Calculated properties

r²SCAN+D3(BJ) predicts that W2ZrS5Te in No. 156 has a cell volume of 183.8 Å³ and a number of atoms in the cell of 9.

PET-OMat-S (machine-learned potential) predicts that TiW in R-3m has a cell volume V (hexagonal axes, Z = 3) of 99.66 Å³.

GGA-PBEsol gives Sb2SeTe2 in C2/m a conventional cell volume (Z = 4) of 595.6 Å³.

r²SCAN+D3(BJ) predicts that Y2TaN3O in Immm has a unit cell volume of 188.2 Å³ and a number of formula units Z of 2.

r²SCAN predicts that Li4BeZnGe2 in No. 187 has a volume of the conventional unit cell (Z = 1) of 122.2 Å³.

r²SCAN+rVV10 predicts that CsYSCl2 in No. 123 has a unit cell volume (5 atoms) of 150.8 Å³ and a volume per atom of 30.15 Å³.

r²SCAN gives LaRh3Sb2 in No. 12 a cell volume V (Z = 6) of 723.2 Å³ and a volume per atom of 20.09 Å³.

r²SCAN+U+rVV10 gives TaVBr6 in No. 162 a volume of the conventional unit cell (Z = 1) of 229.5 Å³ and a volume per atom of 28.69 Å³.

r²SCAN gives Sr4Sb2O in I4mm a volume of the conventional unit cell of 429.9 Å³, a number of atoms in the cell of 14 and a volume per atom of 30.71 Å³.

r²SCAN+D3(BJ) predicts that ordered WS1.5Te0.25Se0.25 in No. 6 has a cell volume V (12 atoms) of 230.2 Å³.

r²SCAN+rVV10 predicts that Ba2YS3 in No. 164 has a conventional cell volume of 166.0 Å³ and a number of atoms in the cell of 6.

r²SCAN gives MgTiZnIn in Pmmm a unit cell volume of 72.24 Å³ and a number of atoms in the cell of 4.

r²SCAN+rVV10 gives Ba2AsCl in No. 166 a volume of the unit cell (hexagonal axes, 36 atoms) of 1306 Å³.

optB86b-vdW gives NiTe in R-3m a cell volume (hexagonal axes, 12 atoms) of 251.9 Å³.

GGA-PBE gives alpha-copper(I) tetrabromoaluminate in No. 112 a unit cell volume (Z = 2) of 379.3 Å³.

LDA predicts that K2CdF2I2 in No. 123 has a unit cell volume of 190.4 Å³ and a number of atoms in the cell of 7.

r²SCAN predicts that Y2Tc3Os in No. 194 has a cell volume V of 217.8 Å³, a number of formula units Z of 2 and a volume per atom of 18.15 Å³.

PBE+D3(BJ) predicts that SnSiO3 in No. 8 has a unit cell volume of 264.1 Å³ and a number of atoms in the cell of 20.

r²SCAN predicts that Cu2InGaO4 in No. 164 has a unit-cell volume of 98.40 Å³ and a number of formula units Z of 1.

r²SCAN+U gives cesium manganese iodide (CsMnI3) in No. 194 a unit cell volume (Z = 2) of 417.0 Å³.

r²SCAN gives Fe4C3O in No. 166 a volume of the unit cell (hexagonal axes, 24 atoms) of 201.6 Å³.

r²SCAN+rVV10 gives Ac2NI2Cl in No. 72 a unit cell volume of 728.6 Å³ and a number of formula units Z of 4.

r²SCAN+U predicts that YFeCrO5 in P21/c has a conventional cell volume (Z = 4) of 357.1 Å³.

HSE06+D3 predicts that TlAlSb2 in No. 122 has a volume of the unit cell of 499.2 Å³ and a number of atoms in the cell of 16.